crystal; symmetry; case; theory; result
AlAgGeO4; I-4, tetragonal; -; RPA@r2SCAN; formation enthalpy -2.02 eV/atom
MgCoMn3O8; C2/m; -; r2SCAN+U; formation enthalpy -1.92 eV/atom
Zn10Cu2Mg; Fmmm, orthorhombic; -; r2SCAN; "intraband plasma frequency 6.40 eV; Fermi velocity v_F (rms) 8.72 ×10⁵ m/s; figure of merit ρ_0λ 11.3 ×10⁻¹⁶ Ω m²; ω_p,min 5.66 eV; maximum plasma energy ħω_p 6.78 eV; best-axis ρλ 10.2 ×10⁻¹⁶ Ω m²"
ordered Sc0.5Al0.5N; P3m1, trigonal; under 2.5 GPa; GW (G0W0 from HSE06); theoretical minimum direct band gap 5.025 eV
TiMg2O4; Pbam, orthorhombic; -; r2SCAN; "Mg-site V_zz 1.43 ×10²¹ V/m²; EFG asymmetry parameter η at the Mg site 0.67; abs(C_Q) for Mg 6.88 MHz; highest NQR transition frequency for Mg 1.92 MHz; Ti-site V_zz 1.94 ×10²¹ V/m²; EFG asymmetry parameter η at the Ti site 0.16"
RhRuY; Imma, orthorhombic; -; r2SCAN; "Rh-site V_zz -6.53 ×10²¹ V/m²; EFG asymmetry parameter η at the Rh site 0.13"
Zn4RbAs2P; P4/mmm, tetragonal; -; r2SCAN; "As 4p orbital occupancy per atom 4.6; occupied As 4p band centre relative to the VBM -2.44 eV; P 3p orbital occupancy per atom 4.8; occupied P 3p band centre relative to the VBM -3.62 eV"
TiGeTe; P4/nmm; -; r2SCAN+rVV10; "shear modulus μ 41 GPa; modulus of elasticity 97 GPa"